{"compound": "Ti3In2", "space_group": "R-3m", "method": "PET-OMat-S (machine-learned potential)", "unit cell volume (hexagonal axes) [Å³]": 286.9, "number of atoms in the cell": 15, "volume per atom [Å³]": 19.13}
{"compound": "germanium disulfide", "space_group": "Fdd2, #43", "method": "r²SCAN", "volume of the conventional unit cell (72 atoms) [Å³]": 2014}